DFT results

* SrTiIrO6 (strontium titanium iridium oxide) in P312: r2SCAN shifted to the HSE06 gap theoretical excess of the optical onset over the energy gap 0.08 eV, direct absorption edge (α = 10 μm⁻¹) 2.29 eV, direct absorption coefficient at 589 nm 0.00 per μm, ideal solar cell efficiency for a 0.5 μm thick absorber with direct absorption only 18.2 %
* Li3CeNp2Se6 in C2/m: r2SCAN shifted to the HSE06 gap theoretical excess of the optical onset over the energy gap 0.68 eV, direct absorption edge (α = 10 μm⁻¹) 2.29 eV, direct absorption coefficient at 589 nm 4.5 per μm, ideal solar cell efficiency for a 0.5 μm thick absorber with direct absorption only 15.3 %
* Hg2GeTe4 in I-4: r2SCAN+rVV10 shifted to the HSE06 gap theoretical excess of the optical onset over the energy gap 0.09 eV, direct absorption edge (α = 10 μm⁻¹) 1.81 eV, direct absorption coefficient at 589 nm 33 per μm, ideal solar cell efficiency for a 0.5 μm thick absorber with direct absorption only 23.8 %
* Mn2O6Te in Pbcm: r2SCAN+U shifted to the HSE06 gap theoretical excess of the optical onset over the energy gap 0.31 eV, direct absorption edge (α = 10 μm⁻¹) 2.16 eV, direct absorption coefficient at 589 nm 6.7 per μm, ideal solar cell efficiency for a 0.5 μm thick absorber with direct absorption only 18.9 %
* LiNi2O4 (lithium nickel oxide) in Imma: r2SCAN+U shifted to the HSE06 gap theoretical excess of the optical onset over the energy gap 0.63 eV, direct absorption edge (α = 10 μm⁻¹) 2.47 eV, direct absorption coefficient at 589 nm 0.00 per μm, ideal solar cell efficiency for a 0.5 μm thick absorber with direct absorption only 9.6 %
* Na3Mn2Se4 in C2/c: r2SCAN+rVV10 shifted to the HSE06 gap theoretical excess of the optical onset over the energy gap 0.03 eV, direct absorption edge (α = 10 μm⁻¹) 0.80 eV, direct absorption coefficient at 589 nm 13 per μm, ideal solar cell efficiency for a 0.5 μm thick absorber with direct absorption only 24.2 %
* W2MoSe6 (tungsten molybdenum selenide) in P3m1: r2SCAN+rVV10 shifted to the HSE06 gap theoretical excess of the optical onset over the energy gap 0.41 eV, direct absorption edge (α = 10 μm⁻¹) 2.07 eV, direct absorption coefficient at 589 nm 12 per μm, ideal solar cell efficiency for a 0.5 μm thick absorber with direct absorption only 20.1 %
* Cs6Po2Se in Immm: r2SCAN shifted to the HSE06 gap+SOC theoretical excess of the optical onset over the energy gap 0.30 eV, direct absorption edge (α = 10 μm⁻¹) 2.78 eV, direct absorption coefficient at 589 nm 0.79 per μm, ideal solar cell efficiency for a 0.5 μm thick absorber with direct absorption only 17.3 %